Computed values

When Y2Pt3Si [Cmce, no. 64] is calculated with r2SCAN meta-GGA, the mass density is 11.40 g/cm3, the signed distance to the hull of all other phases (positive above) is 57 meV per atom, the cohesive energy (E_coh) is 6.24 eV per atom and the DOS(E_F) is 0.50 per eV per atom.

We ran r2SCAN+D4 on AlSbBr5 [P-1, no. 2] and found that its E_f is -0.92 eV per atom.

We ran r2SCAN+rVV10 on RbAgZnTe2 [P2_1/c, no. 14] and found that its mass density is 5.75 g/cm3, its signed distance to the hull of all other phases (positive above) is 11 meV per atom and its cohesive energy (E_coh) is 2.80 eV per atom.

We ran r2SCAN meta-GGA on In6Al2As5PSb2 [Imm2, no. 44] and found that its average distance d_avg from As to the 4 nearest atoms is 2.619 Å.